Computed values

MoPd2 (Immm) | PBEsol+DMFT | electronic specific heat coefficient: 5.358 mJ/(mol K²)
Sc2ZrNiCu2Ga3 (Amm2) | r²SCAN | ΔE_hull: 32 meV atom⁻¹ | atomisation energy per atom: 4.43 eV/atom | density of states at the Fermi energy: 0.44 per eV per atom | Sommerfeld constant without mass enhancement: 9.45 mJ/(mol K²) | crystal density: 6.69 g/cm³
AlB2N2P (I-4m2) | r²SCAN | entropy S at T = 298.15 K: 53.676 J/(mol K)
ScMg2Ag intermetallic (I4/mmm) | r²SCAN | ΔE_hull: 0.0 meV atom⁻¹ | atomisation energy per atom: 2.74 eV/atom | density of states at the Fermi energy: 0.52 per eV per atom | Sommerfeld constant without mass enhancement: 4.96 mJ/(mol K²) | crystal density: 4.05 g/cm³
Ti8ON4 (P-4m2) | r²SCAN | molar heat capacity at constant volume at 50 K: 23 J/(mol K) | molar heat capacity at constant volume at 100 K: 91 J/(mol K) | molar heat capacity at constant volume at 200 K: 196 J/(mol K) | molar heat capacity at constant volume at 298 K: 250 J/(mol K) | molar heat capacity at constant volume at 600 K: 302 J/(mol K) | molar heat capacity at constant volume at 1000 K: 316 J/(mol K)
V2FeNi9 intermetallic (P4/mmm) | r²SCAN | ΔE_hull: 44 meV atom⁻¹ | atomisation energy per atom: 4.80 eV/atom | density of states at the Fermi energy: 0.69 per eV per atom | Sommerfeld constant without mass enhancement: 19.6 mJ/(mol K²) | crystal density: 8.72 g/cm³
Sc4AgIn3 intermetallic (P4/mmm) | r²SCAN | ΔE_hull: 19 meV atom⁻¹ | atomisation energy per atom: 3.75 eV/atom | density of states at the Fermi energy: 0.61 per eV per atom | Sommerfeld constant without mass enhancement: 11.44 mJ/(mol K²) | crystal density: 6.03 g/cm³
palladium hafnium germanide (Pd2HfGe) (Cmcm) | r²SCAN | ΔE_hull: 97 meV atom⁻¹ | atomisation energy per atom: 5.32 eV/atom | density of states at the Fermi energy: 0.57 per eV per atom | Sommerfeld constant without mass enhancement: 5.36 mJ/(mol K²) | crystal density: 11.7 g/cm³ | ΔH_f (incl. SOC): -0.708 eV/atom
titanium nickel palladium phosphide (Ti3Ni2Pd2P4) (Pm) | r²SCAN | ΔE_hull: 26 meV atom⁻¹ | atomisation energy per atom: 5.07 eV/atom | density of states at the Fermi energy: 0.24 per eV per atom | Sommerfeld constant without mass enhancement: 6.2 mJ/(mol K²) | crystal density: 6.34 g/cm³
Pr2Ni2O3N (Fmmm) | PBEsol+DMFT | electronic specific heat coefficient: 15.456 mJ/(mol K²)
europium palladium phosphide (Eu3Pd2P4) (C2/m) | r²SCAN | ΔE_hull: 0.0 meV atom⁻¹ | atomisation energy per atom: 4.32 eV/atom | density of states at the Fermi energy: 0.72 per eV per atom | Sommerfeld constant without mass enhancement: 15.39 mJ/(mol K²) | crystal density: 7.22 g/cm³
BaSrLaWO6 (P-1) | r²SCAN+U | molar heat capacity at constant volume at 50 K: 56 J/(mol K) | molar heat capacity at constant volume at 100 K: 116 J/(mol K) | molar heat capacity at constant volume at 200 K: 181 J/(mol K) | molar heat capacity at constant volume at 298 K: 210 J/(mol K) | molar heat capacity at constant volume at 600 K: 238 J/(mol K) | molar heat capacity at constant volume at 1000 K: 245 J/(mol K)
rubidium lead plutonium selenide (Rb3PbPu3Se8) (R-3m) | r²SCAN+rVV10 | ΔE_hull: 32 meV atom⁻¹ | atomisation energy per atom: 4.08 eV/atom | density of states at the Fermi energy: 0.59 per eV per atom | Sommerfeld constant without mass enhancement: 21.0 mJ/(mol K²) | crystal density: 6.15 g/cm³ | ΔH_f (incl. SOC): -1.516 eV/atom
Sr2YPd4Ga3 intermetallic (P-4m2) | r²SCAN | ΔE_hull: 57 meV atom⁻¹ | atomisation energy per atom: 4.02 eV/atom | density of states at the Fermi energy: 0.58 per eV per atom | Sommerfeld constant without mass enhancement: 13.8 mJ/(mol K²) | crystal density: 6.95 g/cm³
ScAuZn intermetallic (P-6m2) | r²SCAN | atomisation energy per atom: 3.61 eV/atom | density of states at the Fermi energy: 0.47 per eV per atom | Sommerfeld constant without mass enhancement: 3.33 mJ/(mol K²) | crystal density: 9.47 g/cm³ | ΔH_f (incl. SOC): -0.665 eV/atom
InGa2Sn4 (Cmmm) | r²SCAN | ΔE_hull: 165 meV atom⁻¹ | atomisation energy per atom: 2.85 eV/atom | density of states at the Fermi energy: 0.48 per eV per atom | Sommerfeld constant without mass enhancement: 7.91 mJ/(mol K²) | crystal density: 6.81 g/cm³ | ΔH_f (incl. SOC): 0.167 eV/atom
Mg2STe (P3m1) | GGA-PBEsol | entropy S at T = 298.15 K: 131.88 J/(mol K)
lithium lanthanum nickel silicide (LiLa2Ni4Si3) (P-4m2) | r²SCAN | ΔE_hull: 18 meV atom⁻¹ | atomisation energy per atom: 4.85 eV/atom | density of states at the Fermi energy: 0.71 per eV per atom | Sommerfeld constant without mass enhancement: 16.8 mJ/(mol K²) | crystal density: 6.21 g/cm³
strontium lanthanum nickel oxide (SrLaNiO4) (Cmcm) | r²SCAN+U | S_vib(50 K): 9.8 J/(mol K) | S_vib(100 K): 42.0 J/(mol K) | S_vib(200 K): 111.3 J/(mol K) | S_vib(298 K): 165.9 J/(mol K) | S_vib(600 K): 277.9 J/(mol K) | S_vib(1000 K): 364.7 J/(mol K)
La2Pd6AlB (R-3m) | r²SCAN | ΔE_hull: 86 meV atom⁻¹ | atomisation energy per atom: 5.00 eV/atom | density of states at the Fermi energy: 0.35 per eV per atom | Sommerfeld constant without mass enhancement: 8.2 mJ/(mol K²) | crystal density: 8.57 g/cm³
titanium cobalt carbide (Ti4CoC2) (Cmcm) | r²SCAN | ΔE_hull: 94 meV atom⁻¹ | atomisation energy per atom: 6.19 eV/atom | density of states at the Fermi energy: 0.39 per eV per atom | Sommerfeld constant without mass enhancement: 6.44 mJ/(mol K²) | crystal density: 5.30 g/cm³
amorphous B37Si32Y31 oxynitride with 50% N | r²SCAN+rVV10 (remark: a learned potential made the glass) | S_vib at T = 300 K: 1.73 k_B per atom | ZPE: 103 meV atom⁻¹
Pd6CuIn5 intermetallic (Immm) | r²SCAN | ΔE_hull: 24 meV atom⁻¹ | atomisation energy per atom: 3.88 eV/atom | density of states at the Fermi energy: 0.36 per eV per atom | Sommerfeld constant without mass enhancement: 10.2 mJ/(mol K²) | crystal density: 10.55 g/cm³
Na4AuTl (Fmmm) | r²SCAN | ΔE_hull: 1 meV atom⁻¹ | atomisation energy per atom: 1.85 eV/atom | density of states at the Fermi energy: 0.30 per eV per atom | Sommerfeld constant without mass enhancement: 4.20 mJ/(mol K²) | crystal density: 5.19 g/cm³ | ΔH_f (incl. SOC): -0.225 eV/atom
rubidium silver plutonium chloride (Rb3Ag2PuCl9) (C2/m) | r²SCAN+U | ΔE_hull: 29 meV atom⁻¹ | density of states at the Fermi energy: 0.39 per eV per atom | Sommerfeld constant without mass enhancement: 13.8 mJ/(mol K²) | crystal density: 3.85 g/cm³ | N(E_F) including spin-orbit coupling: 0.37 per eV per atom
MgBeSi2N4 (Pmn21) | r²SCAN, harmonic, at constant volume | harmonic heat capacity at 298 K by r2SCAN: 110.4 J/(mol K)
SrNi(SeO4)2 (R-3) | r²SCAN+U | S_vib(50 K): 24 J/(mol K) | S_vib(100 K): 77 J/(mol K) | S_vib(200 K): 176 J/(mol K) | S_vib(298 K): 257 J/(mol K) | S_vib(600 K): 431 J/(mol K) | S_vib(1000 K): 574 J/(mol K)
calcium palladium oxide (Ca4PdO6) (R-3c) | r²SCAN | molar heat capacity at constant volume at 50 K: 24 J/(mol K) | molar heat capacity at constant volume at 100 K: 89 J/(mol K) | molar heat capacity at constant volume at 200 K: 180 J/(mol K) | molar heat capacity at constant volume at 298 K: 222 J/(mol K) | molar heat capacity at constant volume at 600 K: 258 J/(mol K) | molar heat capacity at constant volume at 1000 K: 268 J/(mol K)
Nb2O2F3 (C2/c) | r²SCAN | molar heat capacity at constant volume at 50 K: 16.8 J/(mol K) | molar heat capacity at constant volume at 100 K: 56.7 J/(mol K) | molar heat capacity at constant volume at 200 K: 114.1 J/(mol K) | molar heat capacity at constant volume at 298 K: 140.0 J/(mol K) | molar heat capacity at constant volume at 600 K: 164.5 J/(mol K) | molar heat capacity at constant volume at 1000 K: 170.8 J/(mol K)
La2CrAl3 intermetallic (P63/mmc) | r²SCAN | ΔE_hull: 36 meV atom⁻¹ | atomisation energy per atom: 4.08 eV/atom | density of states at the Fermi energy: 0.32 per eV per atom | Sommerfeld constant without mass enhancement: 4.44 mJ/(mol K²) | crystal density: 5.06 g/cm³
Mg2YRu2 intermetallic (I4/mmm) | PBEsol+DMFT | electronic specific heat coefficient: 22.345 mJ/(mol K²)
Mg14ZnCoO16 (P4/mmm) | r²SCAN+U | S_vib(50 K): 6 J/(mol K) | S_vib(100 K): 54 J/(mol K) | S_vib(200 K): 253 J/(mol K) | S_vib(298 K): 461 J/(mol K) | S_vib(600 K): 938 J/(mol K) | S_vib(1000 K): 1325 J/(mol K)